First-principles data

## Ca6P2N in P2_1/c
r2SCAN+rVV10 results
mean Bader charge (Ca): 1.26 e
mean Bader charge (P): -2.29 e
mean Bader charge (N): -2.06 e

## P-3m1 Ag2F(10-10) on Pnma Pt2Ge3(100)
r2SCAN+rVV10 results
shortest distance across: 1.84 Å
contact potential: 0.35 eV

## SmBr3 in Cmcm
r2SCAN+rVV10 results
highest phonon frequency: 198 cm-1
highest longitudinal phonon frequency at gamma: 198 cm-1
mean phonon frequency: 114 cm-1
Debye temperature of the mean phonon frequency: 219 K
widest phonon gap: 0 cm-1
zero point energy: 21.2 meV/atom

## RuAgLiBr6 in P-31c
hybrid DFT (HSE06) results
calculated band gap: 0.93 eV